Simulation summary

r2SCAN+U run on orthorhombic LiBaMnO₃ (space group Cmcm, no. 63) finished: minimum Mn–O interatomic distance = 1.93 angstrom, minimum Li–O interatomic distance = 1.94 angstrom, minimum Ba–O interatomic distance = 2.74 angstrom
r2SCAN run on orthorhombic MoCoB₃ (space group Cmcm, no. 63) finished: NN B–B separation = 1.77 angstrom, minimum Co–B interatomic distance = 1.99 angstrom, minimum Mo–B interatomic distance = 2.33 angstrom
r2SCAN run on LaCrAsO (space group P4/nmm) finished: minimum La–O interatomic distance = 2.38 angstrom, minimum Cr–As interatomic distance = 2.53 angstrom
r2SCAN+rVV10 run on CsAg2LaCl6 (space group C2/c) finished: minimum Ag–Cl interatomic distance = 2.56 angstrom, minimum La–Cl interatomic distance = 2.74 angstrom, minimum Cs–Cl interatomic distance = 3.32 angstrom
r2SCAN run on tetragonal Ni₅GaB (space group P4/mmm, no. 123) finished: minimum Ni–B interatomic distance = 2.09 angstrom, minimum Ni–Ga interatomic distance = 2.45 angstrom
r2SCAN+U run on trigonal NiGeTeO₆ (space group P3̄1c, no. 163) finished: minimum Ge–O interatomic distance = 1.89 angstrom, minimum Te–O interatomic distance = 1.93 angstrom, minimum Ni–O interatomic distance = 2.13 angstrom
r2SCAN run on SmAg2Si2 (space group I4/mmm) finished: NN Si–Si separation = 2.30 angstrom, minimum Ag–Si interatomic distance = 2.59 angstrom, minimum Sm–Si interatomic distance = 3.18 angstrom
r2SCAN run on Y2Ir3PdSi4 (space group P-4m2) finished: minimum Ir–Si interatomic distance = 2.35 angstrom, minimum Pd–Si interatomic distance = 2.45 angstrom, minimum Y–Ir interatomic distance = 3.12 angstrom